Calculated properties

Within r2SCAN, Ca3Fe2N4 (space group #44) is found to have a calculated energy gap of the non-polar reference of 0.61 eV.
POF (space group #33) was studied in r2SCAN+rVV10, where its calculated energy gap of the non-polar reference equals 2.78 eV.